r2SCAN meta-GGA predicts that Si3P4 (I-42m, #121) has a volume of the conventional unit cell of 267.0 Å³, a number of atoms in the cell of 14 and a volume per atom of 19.07 Å³.

r2SCAN meta-GGA gives the thallium tungsten chloride TlWCl6 (Cm, #8) a volume of the conventional unit cell of 478.6 Å³ and a number of atoms in the cell of 16.

r2SCAN+U gives Ac2FeSbO7 (Imma, #74) a volume of the conventional unit cell of 629.6 Å³, a number of atoms in the cell of 44 and a volume per atom of 14.31 Å³.

r2SCAN meta-GGA gives the lithium thallium iridium oxide LiTl2IrO6 (P21/c, #14) a volume of the conventional unit cell (20 atoms) of 238.2 Å³ and a volume per atom of 11.91 Å³.

mBEEF predicts that Y6Au4AlGa intermetallic (I4/mmm, #139) has a volume of the conventional unit cell of 555.2 Å³ and a number of formula units Z of 2.

PET-OMat-S (machine-learned potential) predicts that the scandium indium nitride ScInN2 (R-3m, #166) has a volume of the conventional unit cell (hexagonal axes) of 147.4 Å³ and a number of formula units Z of 3.

DFT (PBEsol) gives Mn6Zn2CN (Fm-3m) (remark: doubtful: two programs disagree under PBEsol) a volume of the conventional unit cell of 421.5 Å³ and a number of atoms in the cell of 40.

DFT (PBE) gives FeAg intermetallic (P4/mmm, #123) a volume of the conventional unit cell of 30.08 Å³ and a number of formula units Z of 1.

RPBE gives cubic germanium monosulfide (Fm-3m, #225) a volume of the conventional unit cell of 165.0 Å³, a number of formula units Z of 4 and a volume per atom of 20.62 Å³.

r2SCAN+rVV10 gives NOClF4 (I4cm, #108) a volume of the conventional unit cell of 383.0 Å³ and a number of atoms in the cell of 28.

HSE06 hybrid DFT gives chromium monophosphide (I41md, #109) a volume of the conventional unit cell (8 atoms) of 93.90 Å³ and a volume per atom of 11.74 Å³.

r2SCAN+rVV10 gives C10H6Ga2F4N4 (C2/m, #12) a volume of the conventional unit cell of 599.8 Å³ and a number of formula units Z of 2.

DFT (PBEsol) predicts that PdNi3GeSi (P3m1, #156) has a volume of the conventional unit cell (6 atoms) of 71.09 Å³.

r2SCAN meta-GGA predicts that BaAcTl2 intermetallic (P4/mmm, #123) has a volume of the conventional unit cell (Z = 1) of 148.2 Å³.

r2SCAN meta-GGA predicts that CdGeMoO6 (P3, #143) has a volume of the conventional unit cell (9 atoms) of 106.3 Å³.

r2SCAN+rVV10 predicts that the lithium beryllium selenide Li2BeSe2 (Ibam, #72) has a volume of the conventional unit cell (20 atoms) of 365.8 Å³.

r2SCAN meta-GGA predicts that Ca2Pb3O8 (C2/m) has a volume of the conventional unit cell (26 atoms) of 421.7 Å³.

DFT (PBEsol) gives indium disilicate (P21/c, #14) a volume of the conventional unit cell of 262.0 Å³ and a number of atoms in the cell of 22.

r2SCAN+rVV10 gives K3P7S19 (P21, #4) a volume of the conventional unit cell (Z = 2) of 1397 Å³.

DFT (PBEsol) predicts that CaPb2Te3 (P-3m1) has a volume of the conventional unit cell (Z = 1) of 196.9 Å³.

r2SCAN meta-GGA gives Li2BeO2 (I-42d) a volume of the conventional unit cell of 154.6 Å³ and a number of atoms in the cell of 20.

r2SCAN+rVV10 predicts that the barium rhodium selenide Ba8Rh3Se (R-3m, #166) has a volume of the conventional unit cell (hexagonal axes) of 1567 Å³ and a number of atoms in the cell of 36.

DFT (PBE) gives pyrite-type rhodium disulfide a volume of the conventional unit cell (12 atoms) of 192.7 Å³.

r2SCAN+rVV10 gives Tl2Lu3AsTe4 (R-3m, #166) a volume of the conventional unit cell (hexagonal axes, 30 atoms) of 918.6 Å³ and a volume per atom of 30.62 Å³.

HSE12 gives Cu2In3Bi2 intermetallic (C2/m, #12) a volume of the conventional unit cell of 327.7 Å³ and a number of atoms in the cell of 14.

DFT-LDA predicts that Ge2Te3 (R-3m, #166) has a volume of the conventional unit cell (hexagonal axes, Z = 3) of 397.4 Å³.

r2SCAN+rVV10 gives the cadmium tin oxide CdSn2O5 (C2/c, #15) a volume of the conventional unit cell (32 atoms) of 415.4 Å³.

r2SCAN meta-GGA gives AgAsSeS (Cc) a volume of the conventional unit cell (Z = 4) of 364.5 Å³.

r2SCAN meta-GGA gives Sr2Tl3GaP4 (Cm) a volume of the conventional unit cell (20 atoms) of 528.5 Å³.

DFT-LDA predicts that NiAs-type MoN (P63/mmc) has a volume of the conventional unit cell of 38.55 Å³ and a number of atoms in the cell of 4.

DFT-LDA gives the potassium niobium sulfide KNbS3 (Amm2, #38) a volume of the conventional unit cell of 220.3 Å³ and a number of atoms in the cell of 10.

PET-OMat-S (machine-learned potential) gives Y7Ni2TeSe (Imm2, #44) a volume of the conventional unit cell of 560.5 Å³ and a number of atoms in the cell of 22.